Computed values

trigonal Y2Pt3PdSn2 [P3m1, trigonal] / HSE / unit cell volume: 160.8 Å³ / number of formula units Z: 1
LiNbIrAl [P4/nmm] / GGA-PBEsol / unit-cell volume: 119.5 Å³ / number of atoms in the cell: 8
orthorhombic CdBe2Se3 [Fdd2, orthorhombic] / r²SCAN / cell volume V (Z = 16): 1969 Å³
trigonal In3Te4 [P-3m1, trigonal] / rev-vdW-DF2 / unit cell volume: 251.9 Å³ / number of atoms in the cell: 7
orthorhombic Cs2UO2(P2O7) [Pmmn, orthorhombic] / r²SCAN / volume of the conventional unit cell: 1009 Å³ / number of atoms in the cell: 56
tetragonal Ca5Mg [P4/mmm, tetragonal] / GGA-PBEsol / unit-cell volume (Z = 1): 224.2 Å³
rhombohedral AsAlO3 [R3m, rhombohedral] / GGA-PBE / unit cell volume (hexagonal axes): 175.2 Å³ / number of atoms in the cell: 15
orthorhombic SrZnAl2S5 [P2_12_12_1, orthorhombic] / r²SCAN / unit cell volume (36 atoms): 841.7 Å³
rhombohedral CaSiF6 [R-3, rhombohedral] / HSE / cell volume (hexagonal axes, Z = 3): 362.9 Å³
cubic TaRu2In [Fm-3m, cubic] / GGA-PBEsol / unit cell volume (Z = 4): 250.0 Å³
orthorhombic Ba3Pd2Zn2 [Immm, orthorhombic] / PET-OMat-S (machine-learned potential) / unit cell volume (Z = 2): 433.6 Å³
tetragonal Pb2PtO2F2 [I4/mmm, tetragonal] / GGA-PBEsol / unit cell volume: 216.9 Å³ / number of atoms in the cell: 14